Q: What does B1WC give for Cs substituting for K in KGaH (C2/m) (1 in 24) (remark: doubtful)?
A: The calculated largest Eg near the Fermi energy is 0.453 eV and the calculated highest occupied to lowest unoccupied eigenvalue gap is 0.453 eV.

Q: What does DFT-r2SCAN give for BaZnAlF7 (P21/c)?
A: The m*_DOS (electrons) is 0.58 m₀, the electron effective density of states (Nc) at 300 K is 1.1e+19 cm^-3, the energy offset of the second conduction band from the first is 0.92 eV, the hole mass is 34 m₀, the density-of-states mass md* for holes is 23 m₀ and the effective density of states in the valence band at 300 K is 2.8e+21 cm^-3.

Task: estimate the DFT-r2SCAN result for Ta7Ni6 (R-3m).
Answer: net magnetization 0.00 μB per atom

Q: What does r2SCAN+rVV10 give for Ba2AgInTe4 (I-42m, tetragonal)?
A: The bulk modulus B0 is 37 GPa.

Task: estimate the EAM (force field) result for B2 nickel monoaluminide (+2.25% shear strain between [001] and [110]) (remark: without LO-TO splitting).
Answer: highest phonon wavenumber at q = 0 (without LO–TO splitting) 338 cm^-1

Task: estimate the HSEsol result for MoTlOF2 (P4/mmm, tetragonal) (P4/mmm order).
Answer: net magnetization 0.00 μB per atom

Task: estimate the DFT-r2SCAN result for Fe2Rh3Si (Cmmm).
Answer: average QTAIM atomic volume of Fe 10.4 Å^3, average QTAIM atomic volume of Rh 16.0 Å^3 and average QTAIM atomic volume of Si 9.7 Å^3

Q: What does r2SCAN+U give for CaTaWO6 (P42nm, tetragonal) (at 600 K)?
A: The cubic anharmonic force as a percentage of the harmonic force at classical thermal displacements is 20, the four-phonon percentage of the total scattering rate of heat-carrying phonons is 13 and the off-diagonal contribution to lattice thermal conductivity in percent is 21.